Simulation summary

Q: What does r2SCAN+rVV10 give for triclinic C12H26Cl2N2O4Pd (P-1, triclinic)?
A: The elastic constant (C45) is -2.1 GPa, the elastic constant (C46) is 0.5 GPa and the elastic constant (C56) is 2.2 GPa.

Task: estimate the r2SCAN meta-GGA result for Sr2PdCuIn4 (Amm2).
Answer: elastic constant (C44) 24.7 GPa, elastic constant (C55) 23.5 GPa and elastic constant (C66) 48.3 GPa

Q: What does r2SCAN meta-GGA give for tetragonal MgMnCu4Zn2 (P4/mmm, tetragonal)?
A: The elastic constant (C11) is 200 GPa, the elastic constant (C12) is 24.7 GPa, the elastic constant (C13) is 107 GPa, the elastic constant (C33) is 117 GPa, the elastic constant (C44) is 88.8 GPa and the elastic constant (C66) is 13.4 GPa.

Task: estimate the r2SCAN meta-GGA result for orthorhombic Gd(SO4)F (Pnma, orthorhombic).
Answer: elastic constant (C11) 213 GPa, elastic constant (C12) 24.4 GPa, elastic constant (C13) 75.1 GPa, elastic constant (C22) 216 GPa, elastic constant (C23) 55.5 GPa and elastic constant (C33) 189 GPa

Q: What does r2SCAN meta-GGA give for tetragonal Sr2Ca2In2N (I41/amd, tetragonal)?
A: The elastic constant (C11) is 89.5 GPa, the elastic constant (C12) is 12.7 GPa, the elastic constant (C13) is 25.9 GPa, the elastic constant (C33) is 70.3 GPa, the elastic constant (C44) is 36.6 GPa and the elastic constant (C66) is 28.5 GPa.

Task: estimate the r2SCAN meta-GGA result for tetragonal DyCr2Si2 (I4/mmm, tetragonal).
Answer: elastic constant (C11) 159 GPa, elastic constant (C12) 79.1 GPa, elastic constant (C13) 57.4 GPa, elastic constant (C33) 223 GPa, elastic constant (C44) 90.0 GPa and elastic constant (C66) 75.1 GPa

Q: What does r2SCAN meta-GGA give for triclinic Sr2CrN3 (P-1, triclinic)?
A: The elastic constant (C44) is 63.9 GPa, the elastic constant (C55) is 45.9 GPa, the elastic constant (C66) is 36.4 GPa, the elastic constant (C14) is 0.8 GPa, the elastic constant (C15) is -5.0 GPa and the elastic constant (C16) is -8.6 GPa.

Q: What does r2SCAN meta-GGA give for tetragonal Hf2PdAu3 (P4mm, tetragonal)?
A: The elastic constant (C11) is 217 GPa, the elastic constant (C12) is 170 GPa, the elastic constant (C13) is 123 GPa, the elastic constant (C33) is 328 GPa, the elastic constant (C44) is 73.0 GPa and the elastic constant (C66) is 119 GPa.

Task: estimate the r2SCAN+rVV10 result for YbBiCl6 (C2).
Answer: elastic constant (C44) 4.4 GPa, elastic constant (C55) 5.1 GPa, elastic constant (C66) 5.1 GPa, elastic constant (C15) -0.1 GPa, elastic constant (C25) -0.3 GPa and elastic constant (C35) 0.0 GPa

Task: estimate the r2SCAN meta-GGA result for perovskite CuSeO3.
Answer: elastic constant (C44) 51.7 GPa, elastic constant (C55) 24.3 GPa and elastic constant (C66) 56.9 GPa

Q: What does r2SCAN+U give for monoclinic AgCo(SeO4)2 (C2/m, monoclinic) (remark: elastically unstable)?
A: The elastic constant (C46) is 37.9 GPa.

Q: What does r2SCAN+rVV10 give for tetragonal Ca4BiSbS (I4mm, tetragonal)?
A: The elastic constant (C11) is 104 GPa, the elastic constant (C12) is 4.3 GPa, the elastic constant (C13) is 16.6 GPa, the elastic constant (C33) is 100 GPa, the elastic constant (C44) is 19.3 GPa and the elastic constant (C66) is 17.0 GPa.

Q: What does r2SCAN meta-GGA give for monoclinic AgMg(SO4)2 (P21/c, monoclinic)?
A: The elastic constant (C46) is -1.3 GPa.

Task: estimate the r2SCAN+U result for triclinic SrLaMnSnO6 (P1, triclinic).
Answer: elastic constant (C11) 259 GPa, elastic constant (C12) 102 GPa, elastic constant (C13) 119 GPa, elastic constant (C22) 221 GPa, elastic constant (C23) 93.9 GPa and elastic constant (C33) 274 GPa

Task: estimate the r2SCAN meta-GGA result for Pd16S7 (I-43m).
Answer: elastic constant (C11) 177 GPa, elastic constant (C12) 126 GPa and elastic constant (C44) 42.2 GPa

Task: estimate the r2SCAN meta-GGA result for hexagonal HoAuGe (P63mc, hexagonal).
Answer: elastic constant (C11) 189 GPa, elastic constant (C12) 102 GPa, elastic constant (C13) 65.9 GPa, elastic constant (C33) 133 GPa and elastic constant (C44) 62.0 GPa

Q: What does r2SCAN meta-GGA give for Pd3PtAl3Si (R3)?
A: The elastic constant (C11) is 266 GPa, the elastic constant (C12) is 123 GPa, the elastic constant (C13) is 136 GPa, the elastic constant (C33) is 303 GPa, the elastic constant (C44) is 74.1 GPa and the elastic constant (C14) is 4.9 GPa.

Task: estimate the r2SCAN+rVV10 and r2SCAN result for rhombohedral CuAlP2Se6 (R3, rhombohedral).
Answer: elastic constant (C11) 116 GPa, elastic constant (C12) 33.1 GPa, elastic constant (C13) 4.1 GPa, elastic constant (C33) 32.1 GPa, elastic constant (C44) 7.9 GPa and elastic constant (C14) -0.8 GPa

Q: What does r2SCAN+U give for rhombohedral CdCoF6 (R-3, rhombohedral)?
A: The elastic constant (C11) is 55.6 GPa, the elastic constant (C12) is 8.6 GPa, the elastic constant (C13) is 29.0 GPa, the elastic constant (C33) is 74.9 GPa, the elastic constant (C44) is 36.4 GPa and the elastic constant (C14) is -16.1 GPa.

Q: What does r2SCAN meta-GGA give for orthorhombic Ca7RhN6 (Ibam, orthorhombic)?
A: The elastic constant (C44) is 42.7 GPa, the elastic constant (C55) is 35.6 GPa and the elastic constant (C66) is 49.5 GPa.

Task: estimate the r2SCAN meta-GGA result for tetragonal Y2Pt4Al3Si (P-4m2, tetragonal).
Answer: elastic constant (C11) 210 GPa, elastic constant (C12) 103 GPa, elastic constant (C13) 127 GPa, elastic constant (C33) 206 GPa, elastic constant (C44) 64.4 GPa and elastic constant (C66) 46.5 GPa

Task: estimate the r2SCAN meta-GGA result for Sc3Co2Ge4 (C2/m).
Answer: elastic constant (C44) 61.2 GPa, elastic constant (C55) 56.3 GPa, elastic constant (C66) 83.9 GPa, elastic constant (C15) 1.2 GPa, elastic constant (C25) 10.9 GPa and elastic constant (C35) -26.1 GPa

Q: What does r2SCAN meta-GGA give for monoclinic Na4ReN3 (Cc, monoclinic)?
A: The elastic constant (C44) is 20.1 GPa, the elastic constant (C55) is 20.4 GPa, the elastic constant (C66) is 18.5 GPa, the elastic constant (C15) is 10.6 GPa, the elastic constant (C25) is 6.5 GPa and the elastic constant (C35) is 0.1 GPa.

Q: What does r2SCAN meta-GGA give for rhombohedral SrPt6Al12 (R-3m, rhombohedral)?
A: The elastic constant (C11) is 212 GPa, the elastic constant (C12) is 82.5 GPa, the elastic constant (C13) is 69.6 GPa, the elastic constant (C33) is 237 GPa, the elastic constant (C44) is 70.6 GPa and the elastic constant (C14) is -19.1 GPa.

Q: What does r2SCAN+rVV10 give for La3NTe3 (C2/m) (remark: elastically unstable)?
A: The elastic constant (C11) is 108 GPa, the elastic constant (C12) is 20.4 GPa, the elastic constant (C13) is 47.6 GPa, the elastic constant (C22) is 65.4 GPa, the elastic constant (C23) is 42.6 GPa and the elastic constant (C33) is 87.8 GPa.

Task: estimate the r2SCAN meta-GGA result for orthorhombic BaCuCrS3 (Cmcm, orthorhombic).
Answer: elastic constant (C44) 29.2 GPa, elastic constant (C55) 35.8 GPa and elastic constant (C66) 48.9 GPa

Q: What does r2SCAN meta-GGA give for BiCdS2Br (C2/m)?
A: The elastic constant (C44) is 18.8 GPa, the elastic constant (C55) is 21.6 GPa, the elastic constant (C66) is 26.1 GPa, the elastic constant (C15) is 4.0 GPa, the elastic constant (C25) is 4.4 GPa and the elastic constant (C35) is -1.5 GPa.

Q: What does r2SCAN meta-GGA give for Ca2NiIrZn (Imm2)?
A: The elastic constant (C11) is 140 GPa, the elastic constant (C12) is 39.8 GPa, the elastic constant (C13) is 82.7 GPa, the elastic constant (C22) is 115 GPa, the elastic constant (C23) is 51.0 GPa and the elastic constant (C33) is 134 GPa.

Q: What does r2SCAN meta-GGA give for rhombohedral Ti2GaC (R-3m, rhombohedral)?
A: The elastic constant (C11) is 323 GPa, the elastic constant (C12) is 71.1 GPa, the elastic constant (C13) is 66.3 GPa, the elastic constant (C33) is 279 GPa, the elastic constant (C44) is 91.4 GPa and the elastic constant (C14) is 30.4 GPa.

Task: estimate the r2SCAN meta-GGA result for triclinic MgCdS2 (P1, triclinic).
Answer: elastic constant (C24) 2.0 GPa, elastic constant (C25) 3.6 GPa, elastic constant (C26) 1.5 GPa, elastic constant (C34) 1.9 GPa, elastic constant (C35) -5.9 GPa and elastic constant (C36) 2.2 GPa

Task: estimate the r2SCAN meta-GGA result for cubic Rh2TiAl (Fm-3m, cubic) (remark: elastically unstable).
Answer: elastic constant (C11) 185 GPa, elastic constant (C12) 229 GPa and elastic constant (C44) 103 GPa

Task: estimate the r2SCAN meta-GGA result for tetragonal Pd6AgBi (P4/mmm, tetragonal).
Answer: elastic constant (C11) 228 GPa, elastic constant (C12) 91.5 GPa, elastic constant (C13) 137 GPa, elastic constant (C33) 178 GPa, elastic constant (C44) 53.9 GPa and elastic constant (C66) 9.6 GPa